Computed values

r²SCAN predicts that orthorhombic YPd2Ga [Pnma, no. 62] has a field gradient Vzz (Ga) of 4.48 ×10²¹ V/m², a field gradient's asymmetry (Ga) of 0.15, a quadrupole coupling size (Ga) of 18.5 MHz and a highest NQR line (Ga) of 9.30 MHz.